Simulation summary

Zr2ZnGa3 (Fmmm) by DFT (r2SCAN) → ε_1 at 633 nm 6.7, imaginary dielectric function ε_2(633 nm) 18
ScFeAl (Imma) by DFT (r2SCAN) → ε_1 at 633 nm -2.6, imaginary dielectric function ε_2(633 nm) 17
Zr4N (Cmce) by DFT (r2SCAN) → ε_1 at 633 nm 1.0, imaginary dielectric function ε_2(633 nm) 22
Bi3Te2Se (P-3m1) by r2SCAN+rVV10 → ε_1 at 633 nm 24, imaginary dielectric function ε_2(633 nm) 45